{"formula": "NbVAs2", "sg": "P21/m", "xc": "r²SCAN", "bulk modulus K [GPa]": 122}
{"formula": "Cs₂NaPu₃O₁₂", "sg": "R-3m", "xc": "r²SCAN", "Pu spin moment magnitude (with SOC) [μB]": 0.95, "net spin magnetic moment including spin–orbit interaction [μB per formula unit]": 0.97}
{"formula": "BaCu₂AlS₄", "sg": "I-42m", "xc": "GGA-PBEsol", "lowest q = 0 optical phonon frequency ν_opt (minus sign if imaginary) [1/cm]": 61.39}
{"formula": "LiPbPuBr₆", "sg": "P-31c", "xc": "r2SCAN+U", "site-projected magnetic moment of Pu [μB]": 4.81}
{"formula": "K2CeNpN4", "sg": "P2/m", "case": "237Np Mössbauer spectrum", "xc": "r²SCAN", "Np Mössbauer isomer shift with respect to NpAl₂ [mm/s]": -44}
{"formula": "HfZr3C2Se2", "sg": "P3m1", "xc": "r²SCAN", "wavelength at the reflectance minimum [nm]": 390, "dip reflectance [%]": 30}
{"formula": "Yb₂O₂S", "sg": "P-3m1", "xc": "r²SCAN", "V/N [Å³ per atom]": 15.6}
{"formula": "Cu₂HgSiTeS₃", "sg": "Cm", "xc": "r²SCAN", "heat of formation [eV/atom]": -0.38}
{"formula": "Y3GeN2", "sg": "Cmcm", "case": "no spin", "xc": "r2SCAN+rVV10", "theoretical density [g cm⁻³]": 5.77, "cohesion energy [eV/atom]": 6.04, "DOS(EF) [per eV per atom]": 0.204}
{"formula": "MgZnI₃Br", "sg": "P1", "xc": "LDA", "me* [m_e]": 0.40}
{"formula": "β-ZrI₂", "xc": "r²SCAN", "theoretical density [g cm⁻³]": 5.61, "decomposition energy (negative if stable) [meV per atom]": -31, "cohesion energy [eV/atom]": 3.77}
{"formula": "Ti₃SiC₂(0001) on top of Cu₃VS₄(110)", "xc": "r2SCAN+rVV10", "closest atomic contact across the interface [Å]": 2.44, "interface dipole Δ [eV]": -0.662}